Simulation summary

r2SCAN meta-GGA run on CeCoGa intermetallic (No. 12) finished: wavelength of the reflectance dip = 410 nm, reflectivity at the bottom of the spectral dip = 46 %
r2SCAN meta-GGA run on yttrium palladium gallium silicide (Y3PdGa3Si2) (No. 189) finished: wavelength of the reflectance dip = 540 nm, reflectivity at the bottom of the spectral dip = 49 %
r2SCAN meta-GGA run on gold indium antimonide (Au2InSb) (No. 166) finished: wavelength of the reflectance dip = 480 nm, reflectivity at the bottom of the spectral dip = 78 %
r2SCAN meta-GGA run on HfIn2 intermetallic (No. 63) finished: wavelength of the reflectance dip = 660 nm, reflectivity at the bottom of the spectral dip = 53 %
r2SCAN meta-GGA run on Ti2Pt3Zn2 intermetallic (No. 166) finished: wavelength of the reflectance dip = 390 nm, reflectivity at the bottom of the spectral dip = 43 %
r2SCAN meta-GGA run on SmPdCd intermetallic (No. 189) finished: wavelength of the reflectance dip = 440 nm, reflectivity at the bottom of the spectral dip = 45 %
r2SCAN meta-GGA run on TiCu4Zn intermetallic (No. 216) finished: wavelength of the reflectance dip = 570 nm, reflectivity at the bottom of the spectral dip = 58 %
r2SCAN meta-GGA run on scandium tantalum sulfide (ScTa4S8) (No. 194) finished: wavelength of the reflectance dip = 540 nm, reflectivity at the bottom of the spectral dip = 31 %
r2SCAN meta-GGA run on barium gold germanide (BaAuGe) (No. 187) finished: wavelength of the reflectance dip = 410 nm, reflectivity at the bottom of the spectral dip = 17 %
r2SCAN meta-GGA run on Hf9In2Ga intermetallic (No. 123) finished: wavelength of the reflectance dip = 730 nm, reflectivity at the bottom of the spectral dip = 60 %
r2SCAN meta-GGA run on gold rhodium tin selenide (AuRhSnSe3) (No. 63) finished: wavelength of the reflectance dip = 500 nm, reflectivity at the bottom of the spectral dip = 40 %
r2SCAN meta-GGA run on Ta2NbRu3 intermetallic (No. 51) finished: wavelength of the reflectance dip = 570 nm, reflectivity at the bottom of the spectral dip = 55 %